{"formula": "CsEr2Ag3Te5", "sg": "Cmcm", "xc": "r2SCAN+rVV10", "effective mass of holes in the a direction [m_e]": 0.18, "effective mass of holes in the c direction [m_e]": 0.61, "hole effective mass along the b axis [m_e]": 1.4}
{"formula": "Sr2La6Cu3IrO16", "sg": "C2/m, monoclinic", "xc": "r²SCAN", "hole effective mass along the b axis [m_e]": 5.5, "mh at 12° to [001] [m_e]": 27}
{"formula": "CaBiInBr6", "sg": "P-31c, trigonal", "xc": "r2SCAN+rVV10", "effective hole mass parallel to the ab plane [m_e]": 1.1, "effective mass of holes in the c direction [m_e]": 1.2}
{"formula": "RbTl4Br2Cl3", "sg": "Immm, orthorhombic", "xc": "r2SCAN+rVV10", "hole effective mass along the b axis [m_e]": 0.41, "effective mass of holes in the a direction [m_e]": 0.79, "effective mass of holes in the c direction [m_e]": 4.0}
{"formula": "La3AgSiSe7", "sg": "P6_3, hexagonal", "xc": "r²SCAN", "effective hole mass parallel to the ab plane [m_e]": 1.3, "effective mass of holes in the c direction [m_e]": 3.8}
{"formula": "Ni(NO3)2·4H2O", "sg": "P-1, triclinic", "xc": "r2SCAN+U+rVV10", "mh* (14° from b) [m_e]": 1.9, "hole effective mass at 16° from the normal to the bc plane [m_e]": 8.6}
{"formula": "Rb2Na3ReO6", "sg": "C2/m, monoclinic", "xc": "r²SCAN", "hole effective mass at 5° from [10−1] [m_e]": 5.2, "hole effective mass at 2° from [101] [m_e]": 12, "hole effective mass along the b axis [m_e]": 32}
{"formula": "CaIn6Te10", "sg": "C2, monoclinic", "xc": "r2SCAN+rVV10", "hole effective mass at 22° from [101] [m_e]": 0.42, "effective hole mass mh parallel to [10−1] [m_e]": 2.4, "hole effective mass along the b axis [m_e]": 2.8}
{"formula": "C6H8FeN8O2S2", "sg": "C2/c, monoclinic", "xc": "r2SCAN+rVV10", "effective mass of holes in the a direction [m_e]": 24, "hole effective mass along the b axis [m_e]": 32}
{"formula": "Al2O3", "sg": "Pm", "xc": "r²SCAN", "hole mass 13° off the a-axis [m_e]": 7.6, "hole effective mass along the b axis [m_e]": 7.8, "hole effective mass at 13 degrees from the direction perpendicular to the ab plane [m_e]": 11}
{"formula": "FeHBr4", "sg": "Cc", "xc": "r2SCAN+U+rVV10", "mh at 14° to [001] [m_e]": 4.1, "hole effective mass at 14° from the normal to the bc plane [m_e]": 17, "hole effective mass along the b axis [m_e]": 36}
{"formula": "Cs2MgGeO4", "sg": "Pc, monoclinic", "xc": "r²SCAN", "hole effective mass along the b axis [m_e]": 3.2, "hole effective mass at 6 degrees from the direction perpendicular to the ab plane [m_e]": 4.5, "hole mass 6° off the a-axis [m_e]": 6.2}
{"formula": "Ca3AlP3", "sg": "Cmce, orthorhombic", "xc": "r²SCAN", "effective mass of holes in the c direction [m_e]": 1.0, "hole effective mass along the b axis [m_e]": 1.7, "effective mass of holes in the a direction [m_e]": 1.8}
{"formula": "Mn6O7F5", "sg": "P1, triclinic", "xc": "r2SCAN+U", "hole effective mass at 15° from [101] [m_e]": 3.2, "hole effective mass at 23° from the normal to the bc plane [m_e]": 6.9, "mh* (13° from b) [m_e]": 9.1}
{"formula": "LaYO2Te", "sg": "I4mm, tetragonal", "xc": "r²SCAN", "effective hole mass parallel to the ab plane [m_e]": 0.38, "effective mass of holes in the c direction [m_e]": 3.7}
{"formula": "Rb3AcNp2Te6", "sg": "C2/m, monoclinic", "xc": "r2SCAN+rVV10", "hole mass 13° off the a-axis [m_e]": 0.43, "hole effective mass at 13 degrees from the direction perpendicular to the ab plane [m_e]": 2.0, "hole effective mass along the b axis [m_e]": 2.2}